{"formula": "UMgRa2O6", "sg": "Fm-3m, No. 225", "xc": "r2SCAN", "M_tot per f.u. [Bohr magnetons]": 0.00}
{"formula": "IrBi4O9", "sg": "R-3c, No. 167", "xc": "r2SCAN", "remark": "the magnetic order is undecided", "M_tot per f.u. [Bohr magnetons]": 0.00}
{"formula": "rhodium silicide (RhSi)", "sg": "P6_3/mmc, No. 194", "xc": "r2SCAN", "M_tot per f.u. [Bohr magnetons]": 0.00}
{"formula": "Ti3MgN4", "sg": "R-3m, No. 166", "xc": "r2SCAN", "M_tot per f.u. [Bohr magnetons]": 0.00}
{"formula": "spinel Sc2MgTe4", "xc": "r2SCAN+rVV10", "M_tot per f.u. [Bohr magnetons]": 0.00}
{"formula": "FeScSb2O6", "sg": "Pcc2", "xc": "r2SCAN+U+rVV10", "M_tot per f.u. [Bohr magnetons]": 0.00}
{"formula": "Zr2ScSe3", "sg": "P-3m1, No. 164", "xc": "r2SCAN", "M_tot per f.u. [Bohr magnetons]": 0.00}
{"formula": "Si2CS2", "sg": "I-4m2, No. 119", "xc": "r2SCAN+D4", "M_tot per f.u. [Bohr magnetons]": 0.00}